First-principles data

intermetallic ScV2Al20 [Fd-3m] / r2SCAN / unscreened plasma energy of free electrons: 2.70 eV / lowest plasmon: 16.65 eV / plasmonic quality −ε1/ε2 at 633 nm: 0.28 / sunlight absorbed by an opaque piece: 30 % / daylight through a 10 nm film: 14 % / mean interband ε2 from 800 to 2500 nm: 88
lanthanum magnesium nickel oxide (La2MgNiO6) [C2/m] / r²SCAN+U / static dielectric constant: 22.8
AsGaO2S [P4mm] / PBEsol / lowest optical phonon at the zone centre (negative if imaginary): -174.8 cm⁻¹ / mean electronic relative permittivity: 8.977 / long-wavelength refractive index (mean over directions): 2.996 / birefringence (extraordinary less ordinary index): -0.615
MgZnO2 [P-4m2], -2% biaxial strain in the (001) plane / PBEsol / lowest optical phonon at the zone centre (negative if imaginary): 102.3 cm⁻¹ / mean lattice thermal conductivity at 300 K: 32.51 W/(m K) / lattice thermal conductivity across the c axis at 300 K: 37.53 W/(m K) / lattice thermal conductivity along the c axis at 300 K: 22.48 W/(m K) / mean lattice thermal conductivity at 300 K with a single isotope of each element: 34.79 W/(m K)
Ca7Sb3O2 [I4/mmm] / r2SCAN (remark: metallic, and in good metals electrons carry most of the heat) / bulk over shear modulus: 1.68 / longitudinal sound speed: 5.00 km/s / transverse sound speed: 2.88 km/s / mean sound speed: 3.20 km/s / Debye temperature: 329 K / minimum lattice thermal conductivity: 0.72 W/(m K)
barium digermanate [C2/c] / r2SCAN / electron effective mass: 0.35 m_e
Mo(110) on Sn-ended Ti2SnC(0001) (211 MAX structure) / r²SCAN+rVV10 / work of separation: 3.48 J/m² / work of adhesion (at most twice the metal's surface energy): 3.48 J/m² / contact angle: 88.1 degrees / spacing: 2.38 Å
Cs6H3ClF2 [C2/m] / r²SCAN+rVV10 / electrons per atom (filled shells, Cs 5p): 6.0 / band centre from the valence band top (filled shells, Cs 5p): -7.99 eV / electrons per atom (filled shells, H 1s): 1.6 / band centre from the valence band top (filled shells, H 1s): -0.12 eV / electrons per atom (filled shells, Cl 3p): 5.8 / band centre from the valence band top (filled shells, Cl 3p): -2.57 eV